compound & symmetry & theory & result \\
\hline
BaFeN & Cmcm & DFT-r2SCAN & unit cell volume (Z = 4) 273.5 Å³ \\
Mn$_{11}$Ge$_9$N$_{20}$ & I$\bar{4}$ & DFT-r2SCAN & unit cell volume (Z = 2) 933.6 Å³; volume per atom 11.67 Å³ \\
calcium carbonate (CaCO$_3$) & Pnma & DFT-r2SCAN & unit cell volume (20 atoms) 249.8 Å³ \\
K2WBr5Cl & I4mm & SevenNet-l3i5 (machine-learned potential) & unit cell volume (18 atoms) 589.5 Å³ \\
double perovskite Ba2MgWO6 & Fm-3m & MS2 & unit cell volume 529.2 Å³; number of formula units Z 4; volume per atom 13.23 Å³ \\
MgZrNi & P$\bar{6}$2m & DFT-HSE06 & unit cell volume (Z = 3) 154.7 Å³ \\
Ba$_2$SiN$_2$ & Cmce & DFT-r2SCAN & unit cell volume (Z = 8) 870.8 Å³ \\
BaRhSi & P2$_1$3 & SevenNet-0 (machine-learned potential) & unit cell volume (12 atoms) 295.9 Å³ \\
beta-caesium lead iodide & - & PET-MAD-S 1.6 (machine-learned potential) & unit cell volume (10 atoms) 492.2 Å³; volume per atom 49.22 Å³ \\
RbKNaSb & P6$_3$mc & DFT-PBEsol & unit cell volume (8 atoms) 307.1 Å³ \\
BeZnGe$_2$N$_4$ & Ama2 & PET-OMAD-S (machine-learned potential) & unit cell volume 329.1 Å³; number of formula units Z 4 \\
NaCl-type potassium iodide & - & r²SCAN+rVV10 & unit cell volume 343.8 Å³; number of atoms in the cell 8 \\
TaCo6Ge6 & P6/mmm & DFT (LDA) & unit cell volume (Z = 1) 160.1 Å³; volume per atom 12.31 Å³ \\
Fe$_2$Ga$_2$S$_5$ & P6$_3$/mmc & r²SCAN+rVV10 & unit cell volume 338.9 Å³; number of formula units Z 2 \\
Ba$_3$CrSe$_5$ & P6$_3$/mcm & r²SCAN+U & unit cell volume 507.4 Å³; number of atoms in the cell 18; volume per atom 28.19 Å³ \\
In7AlP8 & F-43m & r²SCAN+rVV10 & unit cell volume 1587 Å³; number of atoms in the cell 64 \\